PBEsol predicts that Y₂ScIrGa₃Sn₂ (Amm2, #38) has a unit cell volume (Z = 2) of 368.3 Å³. r2SCAN predicts that Mn6FeGaN2 (Fm-3m) (remark: doubtful) has a unit cell volume of 487.9 Å³ and a number of formula units Z of 4. r2SCAN+D4 predicts that sodium silicide (NaSi) (P3m1, #156) has a unit cell volume of 102.5 Å³ and a number of atoms in the cell of 4. rev-vdW-DF2 gives TaBr₂F₂ (Cmmm, #65) a unit cell volume of 215.2 Å³ and a number of formula units Z of 2. PBEsol predicts that TiFeO3 (R3c) has a unit cell volume (hexagonal axes, Z = 6) of 303.0 Å³. r2SCAN predicts that Mg₃Hg₃Se₂S₄ (Cm, #8) has a unit cell volume of 611.3 Å³ and a number of atoms in the cell of 24. LDA predicts that rock-salt silver bromide (Fm-3m, #225) has a unit cell volume of 177.9 Å³ and a number of formula units Z of 4. AM05 predicts that NiAg₈ (I4/mmm, #139) has a unit cell volume (Z = 2) of 286.7 Å³. r2SCAN+rVV10 predicts that WPt3S8 (C2/m) has a unit cell volume of 456.5 Å³ and a number of formula units Z of 2. SevenNet-l3i5 (machine-learned potential) predicts that In₆P₂AsSb₃ (P3m1, #156) has a unit cell volume (Z = 1) of 383.8 Å³. GFN1-xTB (tight binding) predicts that AlGa3As4 (Cm) has a unit cell volume of 374.6 Å³ and a number of atoms in the cell of 16. PBEsol gives Ga₃AlN₃As (Pm, #6) a unit cell volume of 108.0 Å³ and a number of formula units Z of 1. r2SCAN, at 300 K with vibrations predicts that pyrope (Mg₃Al₂Si₃O₁₂) has a unit cell volume of 1523 Å³ and a number of atoms in the cell of 160. LDA gives PdNiCuSn (Pmmm, #47) a unit cell volume (Z = 1) of 54.54 Å³. PBE predicts that ErOBr (P4/nmm, #129) has a unit cell volume of 137.5 Å³ and a number of formula units Z of 2. LDA predicts that Ba2Ga (I4/mmm) has a unit cell volume of 222.9 Å³ and a number of formula units Z of 2.